DFT results

Compound; Symmetry; Functional; Result
CsLaPo₂; R3̄m, rhombohedral; r2SCAN+rVV10; "polonium 6p occupation number per atom 4.8; band center ε_6p − E_VBM of occupied Po states -1.23 eV"
C14H8N6Ni2; C2/c; r2SCAN+rVV10; "nickel 3d occupation number per atom 8.4; band center ε_3d − E_VBM of occupied Ni states -1.47 eV; carbon 2p occupation number per atom 2.7; band center ε_2p − E_VBM of occupied C states -4.73 eV; nitrogen 2p occupation number per atom 3.7; band center ε_2p − E_VBM of occupied N states -3.88 eV"
Ca₂ScNi₃As₄; P4̄m2, tetragonal; DFT-r2SCAN; "scandium 3d occupation number per atom 2.0; Sc 3d-band center vs. E_F (occupied states) -2.26 eV; nickel 3d occupation number per atom 8.9; Ni 3d-band center vs. E_F (occupied states) -1.90 eV; arsenic 4s occupation number per atom 1.7; As 4s-band center vs. E_F (occupied states) -11.50 eV"
LiLa₂CrO₆; P1̄, triclinic; r2SCAN+U; "lanthanum 5d occupation number per atom 1.1; band center ε_5d − E_VBM of occupied La states -3.19 eV; lanthanum 4f occupation number per atom 0.2; band center ε_4f − E_VBM of occupied La states -2.25 eV; chromium 3d occupation number per atom 3.9; band center ε_3d − E_VBM of occupied Cr states -4.84 eV"